First-principles data

Task: estimate the r2SCAN result for Sc3ZrAl8 in R3m.
Answer: plasma frequency 2.98 eV, rms Fermi velocity 4.00 ×10⁵ m/s, resistivity times mean free path 23.2 ×10⁻¹⁶ Ω m², lowest plasma frequency 2.43 eV, highest plasma frequency 3.23 eV and resistivity times mean free path along best axis 20.1 ×10⁻¹⁶ Ω m²

Q: What does HSE06 give for Sb$_{\mathrm{Sn}}$ in Mg$_2$SnSiP$_4$ in I-4?
A: The transition level above valence band (+1/0) is 1.82 eV, the transition level below conduction band (+1/0) is 0.53 eV, the transition level above valence band (0/-1) is 2.14 eV and the transition level below conduction band (0/-1) is 0.20 eV.

Task: estimate the r2SCAN result for VW$_8$Mo$_4$ in R-3m.
Answer: elastic constant (C11) 479 GPa, elastic constant (C12) 199 GPa, elastic constant (C13) 211 GPa, elastic constant (C33) 467 GPa, elastic constant (C44) 155 GPa and elastic constant (C14) -19.8 GPa

Task: estimate the r2SCAN result for FeIr$_5$Al$_4$ in P4/mmm.
Answer: permittivity at 633 nm (ε1) 5.5 and permittivity at 633 nm (ε2) 17